First-principles data

formula; space group; functional; remark; total magnetic moment [μB/formula unit]
Fe7Co4Ni3; #123; WC; another spin order may be lower; 28.28
Ba2Lu(BO3)2Cl; #11; r²SCAN+rVV10; -; 0.00
CsAgThTe3; #63; r²SCAN+rVV10; -; 0.00
Y2Rh2Sn; #127; r²SCAN; -; 0.00